DFT results

[r²SCAN] Al₃Ga₆Zn₂ (R3̄m): E_form = 0.10 eV atom⁻¹
[HSE] LiGe3SbTe5 (R3m): theoretical direct band gap = 1.07 eV, bandgap calculated with spin–orbit coupling (SOC) = 0.66 eV, theoretical direct band gap with SOC = 0.75 eV
[r²SCAN] Cr₄NbSc (F4̄3m): reflectivity for light of wavelength 450 nm = 58 %, reflectivity for light of wavelength 550 nm = 61 %, reflectivity for light of wavelength 633 nm = 61 %, reflectivity for light of wavelength 650 nm = 61 %
[r²SCAN] IrRhCrV (Pmmm): nearest-neighbour bond length d(Cr–Rh) = 2.64 Å, nearest-neighbour bond length d(V–Ir) = 2.64 Å
[HSE] Mg₂Si₂AsP₃ (C2): average volume per atom = 21.4 Å3/atom
[SCAN] Mg2Pt4B (Cmmm), at 12 GPa: theoretical E_g = 0.00 eV
[r²SCAN+rVV10 shifted to the HSE06 gap] C₆H₅AgN₂O₂S (P2₁2₁2₁): refractive index at 589 nm for light polarized along a = 1.93, refractive index for 589 nm light polarised parallel to the b-axis = 1.91, c-axis refractive index at 589 nm = 2.02
[r²SCAN] Sn₂PdLa(001) surface (Cmcm), top layer Sn2PdLa, then Sn2PdLa: tensile surface stress τ averaged over in-plane directions = 1.9 N/m
[r²SCAN+rVV10] CaSr₃Se₄ (Cmmm): ΔE_hull = 12 meV per atom, crystal binding energy relative to isolated atoms = 4.72 eV atom⁻¹, mass per unit volume = 4.39 g cm⁻³
[LDA] Cr2Pd5Pt (I4/mmm) (remark: not the ground state): E_form = -0.05 eV atom⁻¹
[r²SCAN with spin–orbit coupling] Sr₂Sn(Se₄)(OH)₆·6H₂O (P1̄), hole transport (remark: The undoped crystal's own electrons and holes change the coefficient by 10 μV/K or more up to 10¹⁸ per cm³ at 600 K and up to 10¹⁹ at 900 K, and the second set's often at heavier doping and lower temperature too. Those values, of which some even have their sign reversed, hang on the gap, and on giving electrons and holes the same relaxation time. r2SCAN usually makes a gap too narrow. HSE06 gives these bands a gap of 1.45 eV): S at carrier concentration 1e+18 cm⁻³ and T = 900 K = -318 uV/K, S at carrier concentration 1e+19 cm⁻³ and T = 900 K = 310 uV/K, S at carrier concentration 1e+20 cm⁻³ and T = 900 K = 329 uV/K, S at carrier concentration 1e+21 cm⁻³ and T = 900 K = 126 uV/K
[r²SCAN] Ru2Ni2GeSi (P4mm), on the lattice of Pt2Ni2GeSi: net magnetization = 0.56 μB per atom
[r²SCAN] InAu₄Sc₅ (P4/mmm) (remark: metallic, and in good metals electrons carry most of the heat): Pugh ratio (K/G) = 2.63, longitudinal speed of sound = 4.08 km/s, transverse speed of sound = 2.05 km/s, average elastic wave velocity v_m = 2.30 km/s, T_D = 252 K, minimum lattice thermal conductivity κ_min = 0.62 W m⁻¹ K⁻¹
[r²SCAN] MgLi₂SiSe₄ (Pmn2₁): G-modulus = 16 GPa, modulus of elasticity = 41 GPa
[r²SCAN] KP₄N₇ (Pnma), absolute temperature 600 K: lattice thermal conductivity (κ_l) along [100] = 4.8 W m⁻¹ K⁻¹, lattice contribution to the b-axis thermal conductivity = 4.8 W m⁻¹ K⁻¹, κ_lat (c axis) = 5.4 W m⁻¹ K⁻¹
[r²SCAN] Zr₄BTe₄ (C2/m): reflectivity for light of wavelength 450 nm = 38 %, reflectivity for light of wavelength 550 nm = 41 %, reflectivity for light of wavelength 633 nm = 41 %, reflectivity for light of wavelength 650 nm = 41 %
[GGA-PBEsol] Co₁₀VTa₅ (Immm), under biaxial strain of -1.5% in the (001) plane: unit-cell edge length a = 6.626 Å, b = 7.571 Å, unit-cell parameter c = 7.823 Å, mass per unit volume = 13.07 g cm⁻³, average distance from each atom to its closest neighbor = 2.438 Å, shortest V–X distance (X in the first shell) = 2.323 Å
[r²SCAN+rVV10] Fr2KLaI6 (Fm-3m): nearest-neighbour bond length d(La–I) = 3.12 Å, nearest-neighbour bond length d(K–I) = 3.27 Å, nearest-neighbour bond length d(Fr–I) = 4.52 Å
[r²SCAN] Al₂Ca₃Ge₂ (Immm), neutral Al vacancy, Al-rich: energy of formation with atoms fixed at their unrelaxed positions = 1.76 eV
[r²SCAN] VGe (P2₁3): plasma frequency = 3.42 eV, RMS Fermi velocity = 3.68 ×10⁵ m/s, ρ·λ = 15.9 ×10⁻¹⁶ Ω m²
[r²SCAN] Zn₂AuZr₃ (P4/mmm): zirconium 4d density of states at the Fermi energy per eV per zirconium atom = 1.10, gold 5d density of states at the Fermi energy per eV per gold atom = 0.24, zinc 3d density of states at the Fermi energy per eV per zinc atom = 0.010
[r²SCAN] HfNb4Sb4 (I4/m): average energy of a set of vacancies = 2.67 eV
[r²SCAN+rVV10] YCsTe₃O₈ (R3̄): theoretical E_g = 3.80 eV
[r²SCAN+rVV10] suredaite (SnPbS₃), absolute temperature 300 K: phonon frequency below which 50% of the heat is carried = 32 cm⁻¹, phonon frequency below which 90% of the heat is carried = 120 cm⁻¹
[r²SCAN] Zn₃AgSr (Cmcm): nearest-neighbour spacing d(Zn–Zn) = 2.56 Å, nearest-neighbour bond length d(Ag–Zn) = 2.64 Å, nearest-neighbour bond length d(Sr–Zn) = 3.33 Å
[r²SCAN] Ti8FeAu3 (P4/mmm): ρ × λ (worst axis) = 45.8 ×10⁻¹⁶ Ω m²
[r²SCAN] CuLaSrN₂ (Cmmm): net magnetization = 0.00 μB per atom
[r²SCAN+rVV10] Bi₂MgSrK₂ (Pmc2₁): Bader volume averaged over K sites = 24.3 Å3, Bader volume averaged over Sr sites = 22.4 Å3, Bader volume averaged over Mg sites = 9.9 Å3, Bader volume averaged over Bi sites = 64.7 Å3
[r²SCAN+rVV10 with HSE06 band edges] SrCaSe2 (P4/nmm), Sr vacancy: number of unpaired electrons (q = -1) = 1, number of unpaired electrons (q = -2) = 0.00
[r²SCAN] MnMo₅(213) surface (P4/mmm): work function = 4.01 eV
[r²SCAN shifted to the HSE06 gap] Sc₂Se₃O₁₂ (P2₁/c): zero-frequency electronic refractive index = 1.70, high-frequency dielectric constant = 2.89, RI at 589 nm = 1.72, birefringence in the long-wavelength limit = 0.004, 589 nm birefringence = 0.004, V_d = 47
[r²SCAN] CuVF6 (P-1): G-modulus = 27 GPa, modulus of elasticity = 62 GPa